| Compound | Symmetry | Case | Theory | r2SCAN-calculated energy of nondissociative adsorption of NH3 [eV] |
|---|---|---|---|---|
| LuMn2Si2 | I4/mmm | (001) face | r²SCAN | -0.97 |